Simulation summary

- MoAs (P-6m2): r2SCAN+rVV10 total spin moment per formula unit 0.00 μB
- CrVF₈ (P2₁/c): r2SCAN+U total spin moment 0.00 μB/formula unit
- ZnWO₄ (P2/c): r2SCAN+rVV10 net magnetic moment 0.00 μB/formula unit
- YbHf₂Ta₃Ge₃ (I4/mmm): r2SCAN meta-GGA (remark: the magnetic order is undecided) total magnetic moment 0.27 μB/formula unit
- RbNdS₂ (R-3m): GGA-PBE (remark: 4f moments left out) magnetic moment per formula unit 0.00 μB
- tetragonal LaVO4 (I41/amd): HSE06+D3 net magnetic moment 0.00 μB per formula unit
- UHTe (P-6m2): r2SCAN meta-GGA (remark: the magnetic order is undecided) magnetic moment 3.0 μB per formula unit
- BeB12H12 (C2/c): r2SCAN meta-GGA total spin moment 0.00 μB per formula unit
- Rh5B2 (C2/c): r2SCAN meta-GGA total magnetic moment per formula unit 0.00 μB
- ScV₅Ru₆ (Cmmm): r2SCAN meta-GGA total magnetic moment 3.02 μB/formula unit
- Y3HoN4 (Pm-3m): AM05+U (remark: doubtful: the run may have ended in a false, metastable or unconverged electronic or spin state; other calculations of this phase find no net moment) total spin moment per formula unit 4.01 μB
- Ca₂Y₂Sc₂ZrTiO₁₂ (Pc): r2SCAN meta-GGA total magnetic moment 0.00 μB per formula unit
- YNb3O6 (P63/mcm): r2SCAN meta-GGA total spin moment per formula unit 0.00 μB
- Ba2Si (Pnma): HSE06 hybrid DFT net moment 0.00 μB/formula unit
- alpha-AgF2 (Pbca): r2SCAN meta-GGA total magnetic moment 0.00 μB/formula unit
- Li₃Al₂Nb₃O₁₂ (R-3): r2SCAN meta-GGA magnetic moment per formula unit 0.00 μB